Calculated properties

At the r2SCAN level, FeMn3W2 (P6_3/mmc, No. 194) shows a largest on-site spin moment (sphere-integrated) of 2.68 μ_B and an energy by which the best altermagnetic configuration is favored over the best non-altermagnetic one of -19 meV per magnetic atom.
At the r2SCAN level, Pt2RuV2 (C2/m, No. 12) shows a largest on-site spin moment (sphere-integrated) of 1.12 μ_B.
At the r2SCAN level, Co4ZrB4 (P4_2/n, No. 86) shows a largest on-site spin moment (sphere-integrated) of 0.70 μ_B.
According to r²SCAN+rVV10, C8H9F8N4NiSb (P4/nmm, No. 129) has a largest on-site spin moment (sphere-integrated) of 1.66 μ_B.
At the r²SCAN+U level, FeZnP2O7 (P2_1/c, No. 14) shows a largest on-site spin moment (sphere-integrated) of 3.47 μ_B, a mean spin splitting ⟨ΔEs⟩ of the filled bands (topmost 1 eV) of 0.002 eV, an average spin splitting within 1 eV above the conduction band minimum of 0.007 eV and an energy by which the best altermagnetic configuration is favored over the best non-altermagnetic one of -0.1 meV per magnetic atom.
According to r2SCAN, RhFe3Ta2 (P6_3/mmc, No. 194) has a largest on-site spin moment (sphere-integrated) of 2.61 μ_B and an energy by which the best altermagnetic configuration is favored over the best non-altermagnetic one of -202 meV per magnetic atom.
According to r²SCAN+U+rVV10, Fe2TlRbBr8 (P-1, No. 2) has a largest on-site spin moment (sphere-integrated) of 3.89 μ_B.
At the r²SCAN+rVV10 level, La4AsP2 (Cmcm, No. 63) shows a largest on-site spin moment (sphere-integrated) of 0.09 μ_B.
At the r2SCAN level, Ir2EuP2 (P3_221, No. 154) shows a largest on-site spin moment (sphere-integrated) of 6.75 μ_B.
At the r2SCAN level, MnCrSc (I2_12_12_1, No. 24) shows a largest on-site spin moment (sphere-integrated) of 3.62 μ_B and an energy by which the best altermagnetic configuration is favored over the best non-altermagnetic one of -18 meV per magnetic atom.
According to r2SCAN, GdMgGa (P-62m) has a largest on-site spin moment (sphere-integrated) of 7.20 μ_B.
At the r2SCAN level, AuSO4 (C2/c, No. 15) shows a largest on-site spin moment (sphere-integrated) of 0.53 μ_B, a mean spin splitting ⟨ΔEs⟩ of the filled bands (topmost 1 eV) of 0.039 eV, an average spin splitting within 1 eV above the conduction band minimum of 0.017 eV and an energy by which the best altermagnetic configuration is favored over the best non-altermagnetic one of 1.6 meV per magnetic atom.
At the r²SCAN+U level, Hg-1223 (HgCu3Ca2Ba2O8) shows a largest on-site spin moment (sphere-integrated) of 0.55 μ_B.
At the r2SCAN level, PdGdGe (Pmmn, No. 59) shows a largest on-site spin moment (sphere-integrated) of 7.10 μ_B and an energy by which the best altermagnetic configuration is favored over the best non-altermagnetic one of -5.3 meV per magnetic atom.
At the r²SCAN+U level, PbCo2H3P3O9 (Cm, No. 8) shows a largest on-site spin moment (sphere-integrated) of 2.64 μ_B.
At the r²SCAN+rVV10 level, Nb3Te2Se4 (P3m1, No. 156) shows a largest on-site spin moment (sphere-integrated) of 0.55 μ_B.